Simulation summary

Ba2P (R-3m, #166) by PBE+D3(BJ) -> volume of the unit cell (hexagonal axes, 9 atoms) 428.8 Å³, volume per atom 47.64 Å³
Bi2HfO4S (P2_1/c, #14) by r2SCAN+rVV10 -> volume of the unit cell (64 atoms) 969.6 Å³, volume per atom 15.15 Å³
S (P3_121, #152) by r2SCAN+D3(BJ) -> volume of the unit cell (3 atoms) 74.63 Å³
ErCd4 (Imma) by r²SCAN -> volume of the unit cell (Z = 4) 454.8 Å³